Computed values

HISS gives MnFeSn₄ [I422] a computed band gap of 0.00 eV. HSE06 gives RhIrSb₆ [C2/m] a computed band gap of 0.22 eV. PBEsol predicts that SnGe₂Pb₂ [Imm2] has a computed band gap of 0.00 eV. HSE06 gives a random alloy of La2NiPt0.25Mn0.75O6 [P21/c] a computed band gap of 2.80 eV. HSE06 gives Nb6ReAl [Pm-3] a computed band gap of 0.00 eV. rVV10 predicts that SnBi₄S₇ [P-3m1] (-1.2% uniaxial strain along [11-20]) has a computed band gap of 0.53 eV. HSE06 gives Fe3Pa(BO3)4 [P1] a computed band gap of 1.38 eV. HSE06 predicts that CsTl₂NbSe₄ [I222] has a computed band gap of 0.29 eV. PBEsol predicts that the (001) surface of Cs2PdH2 [Pnnm] (8.1 Å film) has a computed band gap of 1.67 eV. HSE06 gives LaCuW2O8 [P-1] a computed band gap of 2.66 eV. HSE06 predicts that Zr₂Pd₂AlSb [I-42d] has a computed band gap of 0.83 eV. HSE06+D3(BJ) gives 2H-tantalum(IV) sulfide (-3% biaxial strain in the (0001) plane) a computed band gap of 0.00 eV. HSE06 gives TaZn [P4/mmm] a computed band gap of 0.00 eV. r2SCAN predicts that Tl₂FeF₅ [P4/mmm] has a computed band gap of 2.36 eV. HSE06 gives CsLa(SeO₃)₂ [C2/c] a computed band gap of 5.49 eV. HSE06 predicts that Al₄SbSiTe₃ [C2/m] has a computed band gap of 1.29 eV.